Computed values

Task: estimate the r2SCAN with HSE06 band edges result for Zn vacancy in Zn2GaO2N (Cmc21).
Answer: E_ZPL (hole capture, initial charge -2) 2.37 eV, relaxation energy for hole capture in charge state -2 0.66 eV, ⟨ħω⟩ (h⁺ capture, initial q = -2) 51 meV, Huang–Rhys factor (lower bound) for hole capture in the -2 charge state 12.9, classical NMP hole-capture barrier (initial charge state -2) 1.10 eV and free-to-bound emission peak (radiative hole capture, initial q = -2) 1.71 eV